First-principles data

PBEsol gives Au7Si (Fm-3m) a unit cell volume (32 atoms) of 538.5 Å³.

vdW-DF2 gives zinc-blende BP (F-43m) a unit cell volume of 97.76 Å³ and a number of atoms in the cell of 8.

r2SCAN+rVV10 gives ZnSc2S4 thiospinel a unit cell volume of 1143 Å³ and a number of formula units Z of 8.

PBE+U predicts that SrCaHf2O6 (P4/mmm) has a unit cell volume of 139.8 Å³, a number of atoms in the cell of 10 and a volume per atom of 13.98 Å³.